With r2SCAN+D3(BJ), we obtain for ZnGa$_{2}$S$_{4}$ in P$\bar{3}$m1, trigonal a unit cell volume of 283.1 Å³ and a number of atoms in the cell of 14. Calculations on Y$_{6}$MoO$_{12}$ in R$\bar{3}$, rhombohedral with r2SCAN+rVV10 yield a unit cell volume (hexagonal axes, 57 atoms) of 761.5 Å³. Calculations on Ti$_{2}$GeO$_{6}$ in C222, orthorhombic with DFT-PBE yield a unit cell volume of 346.2 Å³ and a number of formula units Z of 2. Calculations on FeCoNi$_{6}$ in P4/mmm, tetragonal with MEAM (force field) yield a unit cell volume (Z = 1) of 88.91 Å³ and a volume per atom of 11.11 Å³. With r2SCAN+rVV10, we obtain for SrCa4O5 in C2/m a unit cell volume of 286.4 Å³ and a number of atoms in the cell of 20. With r2SCAN+rVV10, we obtain for AgIn2PS2 in I-4m2 a unit cell volume of 296.2 Å³ and a number of atoms in the cell of 12. With DFT (LDA), we obtain for Cd$_{2}$ZnTe$_{3}$ in I$\bar{4}$m2, tetragonal a unit cell volume of 367.6 Å³ and a number of atoms in the cell of 12. With DFT-r2SCAN, we obtain for TaWC2 in R-3m a unit cell volume (hexagonal axes) of 128.8 Å³, a number of formula units Z of 3 and a volume per atom of 10.73 Å³. Calculations on CaMnF$_{6}$ in R$\bar{3}$, rhombohedral with DFT-HSE06 (remark: doubtful: two programs disagree under PBEsol) yield a unit cell volume (hexagonal axes, 24 atoms) of 376.0 Å³. With r2SCAN+U, we obtain for Sr$_{7}$Cu$_{16}$GaO$_{24}$ in P1, triclinic a unit cell volume of 626.4 Å³ and a number of atoms in the cell of 48. With DFT-PBEsol, we obtain for Y$_{2}$PdGe in Amm2, orthorhombic a unit cell volume (8 atoms) of 176.9 Å³. Calculations on CsSnF$_{3}$ in Pm$\bar{3}$m, cubic with SevenNet-l3i5 (machine-learned potential) yield a unit cell volume (Z = 1) of 109.7 Å³. With SevenNet-l3i5 (machine-learned potential), we obtain for Ca$_{4}$Ag$_{3}$AuAs$_{4}$ in Imm2, orthorhombic a unit cell volume (Z = 2) of 549.5 Å³. With PBE+U, we obtain for FeV3O6F2 in Amm2 a unit cell volume of 531.4 Å³ and a number of formula units Z of 4. With DFT-r2SCAN, we obtain for Y$_{2}$MgNi$_{16}$ in R3m, rhombohedral a unit cell volume (hexagonal axes) of 711.9 Å³ and a number of atoms in the cell of 57. With vdW-DF-C09, we obtain for C$_{6}$H$_{9}$GaF$_{3}$NO in P2$_{1}$/c, monoclinic a unit cell volume (84 atoms) of 776.8 Å³ and a volume per atom of 9.247 Å³. With vdW-DF2, we obtain for HfZrTi$_{2}$S$_{4}$Se$_{4}$ in C2/m, monoclinic a unit cell volume of 594.6 Å³ and a number of formula units Z of 2. Calculations on Sc$_{4}$Ir$_{3}$ in R$\bar{3}$m, rhombohedral with PET-OMat-S (machine-learned potential) yield a unit cell volume (hexagonal axes) of 396.7 Å³ and a number of atoms in the cell of 21. Calculations on Na$_{4}$LiI$_{5}$ in R$\bar{3}$m, rhombohedral with DFT-HSE06 yield a unit cell volume (hexagonal axes) of 980.2 Å³ and a number of formula units Z of 3. With EAM (force field), we obtain for Zr$_{2}$Co$_{2}$NiPd in C2/m, monoclinic a unit cell volume of 180.4 Å³ and a number of atoms in the cell of 12. With DFT-PBE, we obtain for HoTaOs$_{2}$ in Fm$\bar{3}$m, cubic a unit cell volume (Z = 4) of 280.5 Å³. Calculations on rock-salt SnSb in Fm$\bar{3}$m, cubic with DFT-PBEsol yield a unit cell volume of 225.8 Å³ and a number of formula units Z of 4. Calculations on NbRuAs in Pnma, orthorhombic with DFT-PBE yield a unit cell volume of 186.5 Å³ and a number of atoms in the cell of 12. Calculations on Ti4Cr4C3N in I4mm with MACE-MPA-0 (machine-learned potential) yield a unit cell volume of 259.3 Å³ and a number of atoms in the cell of 24. With MACE-MPA-0 (machine-learned potential), we obtain for In$_{2}$Ga$_{2}$S$_{5}$Se in C2, monoclinic a unit cell volume of 426.2 Å³ and a number of atoms in the cell of 20. With DFT-PBE, we obtain for CdMnTe2 in R3m (remark: not the ground state) a unit cell volume (hexagonal axes, Z = 3) of 409.0 Å³ and a volume per atom of 34.08 Å³. Calculations on Cu2CdO3 in Pmmn with DFT-r2SCAN yield a unit cell volume of 142.1 Å³ and a number of atoms in the cell of 12. With GAM, we obtain for ZrPd2Sn in P63/mmc a unit cell volume of 153.7 Å³, a number of atoms in the cell of 8 and a volume per atom of 19.22 Å³. Calculations on sillimanite (Al2SiO5) in Pnma with rigid-ion Morse (force field) yield a unit cell volume of 321.0 Å³ and a number of atoms in the cell of 32. Calculations on Ga$_{2}$NP in P3m1, trigonal with DFT-PBEsol yield a unit cell volume (Z = 2) of 123.8 Å³ and a volume per atom of 15.48 Å³. Calculations on ScBiFe2O6 in R3 with CHGNet 0.3.0 (machine-learned potential) yield a unit cell volume (hexagonal axes, Z = 3) of 364.3 Å³. With DFT-r2SCAN, we obtain for Li2AlGe in Fm-3m a unit cell volume of 241.6 Å³ and a number of formula units Z of 4.